YInV2O8 (space group I-4m2) was studied in DFT (r2SCAN), where its powder SHG coefficient equals 0.11 pm/V, its maximum second-order NLO coefficient d for co-polarized fundamental and SH waves equals 0.16 pm/V and its Miller coefficient equals 0.003 pm/V.
Within DFT (r2SCAN), HfAsO4F (space group C2/m) is found to have a bulk modulus of 129 GPa.
NiNaFr2F6 (space group I4/mmm) was studied in r2SCAN+SOC, where its spin magnetisation equals 0.07 T.
Ni2RhNb (space group P4/mmm) was studied in DFT (PBEsol), where its lowest q = 0 optical phonon frequency ν_opt (minus sign if imaginary) equals 151.2 cm-1, its phonon contribution to the basal-plane electrical resistivity at 300 K equals 9.869 μΩ-cm, its e-ph resistivity at 300 K (I ∥ c) equals 10.67 μΩ-cm, its λ equals 0.072 and its 300 K electron mean free path equals 50.01 nm.
Within DFT (r2SCAN), Co2Y3 (space group Pnnm) is found to have an average Bader volume of Y of 20.8 Å^3 and an average Bader volume of Co of 26.8 Å^3.
Within r2SCAN+rVV10, Ca3PtSn3Bi2 (space group P-62m) is found to have an unscreened Drude plasma energy of 3.95 eV, a lowest principal unscreened plasma frequency of 3.06 eV, a lowest plasmon energy ħω_pl of 13.03 eV, a total solar absorptance of an opaque surface of 44 %, a visible light transmittance of a 10 nm film of 25 % and a hyperbolic bandwidth of 0.00 eV.
Te in place of Ge at the interface of NiGe(001) on Ge(001) (1.03×10¹⁴ per cm²) was studied in DFT (r2SCAN) (remark: the Fermi level reaches a band edge; an idealized interface; this method failed its lab check), where its Schottky barrier height for electrons, φBn equals 0.38 eV and its Schottky barrier height for holes equals -0.03 eV.
the ZnAg2SiTe4 (100) surface (space group I-4) was studied in DFT (r2SCAN) (remark: perhaps lowered by a distortion), where its surface formation energy equals 0.35 J m⁻².
Cmcm YSi (001) on top of R-3m CdCN2 (01-12) was studied in r2SCAN+rVV10 with HSE06 band edges (remark: this method failed a lab check: a barrier's change between two metals on one substrate), where its φBn equals 1.51 eV and its φBp equals 2.09 eV.
Within MACE-MPA-0 (machine-learned potential), Hg5Pb2SeTe6 (space group R3m) is found to have a ΔEf of -0.15 eV atom⁻¹.
AlZnTa4N2 (space group P-6m2) was studied in PET-OMat-S (machine-learned potential), where its ΔEf equals -0.58 eV atom⁻¹.
BiYTl2S4 (space group P2/m) was studied in r2SCAN+rVV10, where its calculated VBM–CBM gap equals 1.00 eV.
Within r2SCAN+rVV10 with HSE06 band edges, Sb on Sn's site in BeCdSn2As4 (space group I-4) (site 2d at 0 0.5 0.75, in the growth that favours it most) is found to have a ΔEf(q = +1) with the Fermi energy at the VBM of 0.17 eV, a ΔEf(q = 0) with the Fermi energy at the VBM of 1.00 eV and a ΔEf(q = -1) with the Fermi energy at the VBM of 2.53 eV.
The v_Sn defect in SnMg2SiP4 (space group I-4) (Δμ at the growth limit of lowest defect ΔHf) was studied in r2SCAN with HSE06 band edges (remark: further charges may be stable), where its formation energy with the Fermi level at midgap equals 2.98 eV.
SnAu2BaSeS3 (space group P1) was studied in r2SCAN+rVV10 and r2SCAN, where its frequency ω of the strongest infrared-active mode equals 307 cm-1, its integrated intensity of the strongest infrared absorption band equals 233 km/mol, its sum of IR intensities equals 1374 km/mol and its max. polar LO freq. equals 348 cm-1.
Ru2Ta6Ti (space group C2/m) was studied in DFT (r2SCAN), where its density of states at the Fermi level with spin-orbit coupling equals 0.61 per eV per atom and its spin-orbit-corrected cohesive energy E_coh equals 7.19 eV atom⁻¹.
Within hybrid DFT (HSE06), the Mg_Pr defect in ErPrH2Cl4 (space group P-6m2) (remark: 4f levels left out) is found to have a (-1/+1) CTL above the VBM of 2.11 eV and a (-1/+1) CTL below the CBM of 2.89 eV.
FePt2 (space group P-62m) was studied in DFT (r2SCAN), where its small-sphere absorption in water over the 400–700 nm range equals 11 μm²/μm³ and its small-sphere absorption in water over the 700–1350 nm range equals 4.2 μm²/μm³.
Within DFT (r2SCAN), BaPdAs (space group P-6m2) (with the lattice vectors of LiBaAs) is found to have an average DOS within approximately ±0.2 eV of the Fermi level of 0.727 states/eV per atom and an average band velocity magnitude at EF of 3.798 10⁵ m/s.
Sn2Ga2MgBa (space group P-3m1) was studied in DFT (r2SCAN), where its partial DOS of Ba 5d states at EF per eV and Ba atom equals 0.24, its partial DOS of Ga 4s states at EF per eV and Ga atom equals 0.086, its partial DOS of Ga 4p states at EF per eV and Ga atom equals 0.22, its partial DOS of Sn 5s states at EF per eV and Sn atom equals 0.024 and its partial DOS of Sn 5p states at EF per eV and Sn atom equals 0.19.
UNiSe3 (space group Pnma) was studied in DFT (r2SCAN), where its electric field gradient Vzz at Ni equals -11.8 ×10²¹ V/m², its asymmetry parameter of the electric field gradient at Ni equals 0.14, its magnitude of e²qQ/h at the Ni site equals 46.1 MHz and its highest Ni NQR frequency equals 23.2 MHz.
PoSe2 (space group P-3m1) (temperature: 300) was studied in r2SCAN+rVV10, where its max. principal κL (300 K, BTE, r2SCAN) equals 6.29 W/(m K), its average lattice thermal conductivity κL at 300 K without isotope scattering (Boltzmann transport equation, r2SCAN) equals 4.75 W/(m K), its r2SCAN BTE 4ph share of heat-carrying phonon scattering at T = 300 K equals 8.8 %, its phonon mean free path at which the normalized cumulative κL reaches 0.5 (BTE with r2SCAN, T = 300 K) equals 36.6 nm, its aa component of the lattice thermal conductivity tensor at 300 K (BTE with r2SCAN force constants) equals 6.29 W/(m K) and its lattice thermal conductivity along the b axis at 300 K (BTE, r2SCAN) equals 6.29 W/(m K).
Ca2Ga2O5 (space group Ima2) (at 300 K) was studied in DFT (r2SCAN), where its cubic anharmonic force as a percentage of the harmonic force at classical thermal displacements equals 17, its four-phonon scattering as a percentage of all scattering of heat-carrying phonons equals 8 and its coherence contribution to lattice thermal conductivity in percent equals 20.
Ba3Sn2Ge4 (space group C2/m) was studied in DFT (r2SCAN), where its ε2^inter(3 eV) equals 18 and its ε2^inter(5 eV) equals 7.9.